Computed values

Cd2SeS [P-4m2] | SevenNet-0 (machine-learned potential) | volume of the unit cell: 112.3 Å³ | number of formula units Z: 1
Zr4C2PSe [P-6m2] | r2SCAN+SOC | volume of the unit cell: 129.3 Å³ | number of atoms in the cell: 8
HgMgS2 [R3m] | vdW-DF | unit cell volume (hexagonal axes): 313.2 Å³ | number of formula units Z: 3
YGa2AlAs4 [Pm] | MACE-MPA-0 (machine-learned potential) | unit-cell volume (Z = 1): 208.5 Å³
PtFe2 [Fm-3m] | PBEsol | volume of the conventional unit cell (12 atoms): 190.8 Å³ | volume per atom: 15.90 Å³
In3GaSe3S [P3m1] | PBE+D3(BJ) | volume of the unit cell: 218.4 Å³ | number of formula units Z: 1 | volume per atom: 27.30 Å³
Zn3InAlSeS5 [R3] | PBEsol | unit-cell volume (hexagonal axes, 33 atoms): 709.6 Å³
Au2Bi [Fd-3m] | revPBE | cell volume V: 542.5 Å³ | number of formula units Z: 8 | volume per atom: 22.60 Å³
In5Se8 [F-43m] | r²SCAN | cell volume: 1416 Å³ | number of formula units Z: 4
KLi2Sb [R3m] | r²SCAN | volume of the unit cell (hexagonal axes): 365.2 Å³ | number of atoms in the cell: 12
CsCl-type LaMg | r²SCAN | conventional cell volume: 63.04 Å³ | number of atoms in the cell: 2
BaCa2Zn [P4/mmm] | vdW-DF-cx | unit cell volume: 141.5 Å³ | number of formula units Z: 1
tellurium(IV) fluoride [P212121] | PBE+D3(BJ) | unit-cell volume (20 atoms): 321.0 Å³ | volume per atom: 16.05 Å³
In5Ga2As7 [I-4m2] | HSE06 | unit cell volume: 751.6 Å³ | number of atoms in the cell: 28
KAg2NbSe4 [Ama2] | HSEsol | cell volume (32 atoms): 939.8 Å³
Nb4VRu3 [Cmmm] | PBEsol | volume of the unit cell (16 atoms): 245.3 Å³
Ta3Te [Pm-3n] | r²SCAN | unit cell volume: 146.5 Å³ | number of formula units Z: 2
BaAg3Sn [I4mm] | PET-MAD-S 1.6 (machine-learned potential) | unit cell volume: 262.4 Å³ | number of atoms in the cell: 10 | volume per atom: 26.24 Å³
La2TeS [R-3m] | PET-OMat-S (machine-learned potential) | cell volume (hexagonal axes): 354.4 Å³ | number of formula units Z: 3 | volume per atom: 29.53 Å³
SrMgSi [Pnma] | vdW-DF-cx | cell volume V: 303.3 Å³ | number of formula units Z: 4
InB4N4P [R3m] | PET-OMat-S (machine-learned potential) | volume of the conventional unit cell (hexagonal axes, Z = 3): 260.3 Å³ | volume per atom: 8.678 Å³
GaAlTe3 [C2/m] | PET-MAD-S 1.6 (machine-learned potential) | volume of the conventional unit cell (20 atoms): 582.0 Å³
V4GaGeC2 [P-6m2] | r2SCAN+D3(BJ) | cell volume V (8 atoms): 92.53 Å³
MoWO6 [P1] | PBEsol | volume of the conventional unit cell (8 atoms): 110.9 Å³
LiAgSnSb2 [P-4m2] | PBE | cell volume (5 atoms): 142.5 Å³ | volume per atom: 28.49 Å³
KAsClF3 [P-1] | r²SCAN | unit cell volume: 228.2 Å³ | number of atoms in the cell: 12 | volume per atom: 19.02 Å³
WMoS2Se2 [P3m1] | PBE+D3(BJ) | unit cell volume: 221.9 Å³ | number of formula units Z: 2
Hg2HfSe4 [I-4] | LDA | cell volume (Z = 2): 374.8 Å³ | volume per atom: 26.77 Å³
KBaAs [F-43m] | r2SCAN+rVV10 | unit cell volume: 466.8 Å³ | number of atoms in the cell: 12
iridium sesquisulfide [Pbcn] | r2SCAN-L | unit cell volume (Z = 4): 321.4 Å³
RbKBr2 [P4/mmm] | SevenNet-l3i5 (machine-learned potential) | conventional cell volume: 140.3 Å³ | number of formula units Z: 1
ZrRh2Ag [P4/mmm] | TM | unit-cell volume: 63.34 Å³ | number of formula units Z: 1